| formula | space group | system | method | remark | result |
|---|---|---|---|---|---|
| BaMg4Sn3 | P4/mmm | - | r2SCAN | - | partial DOS of Ba 5d states at E_F per eV and Ba atom 0.15; partial DOS of Sn 5s states at E_F per eV and Sn atom 0.005; partial DOS of Sn 5p states at E_F per eV and Sn atom 0.16 |
| Ta3NbHf2C6 | P3m1 | - | r2SCAN | - | heat of formation -0.89 eV atom⁻¹ |
| orthorhombic BaTiO3 | - | native barium interstitial | HSE06 | By its imaginary polar vibration the perfect crystal would distort at 0 K, and these numbers are for the undistorted form | (2+/+) defect level above the top of the valence band 3.37 eV; (2+/+) defect level below the bottom of the conduction band 0.54 eV |
| USe2Cl2 | C2/m | - | r2SCAN+rVV10 | - | magnetic moment 0.00 Bohr magnetons per atom |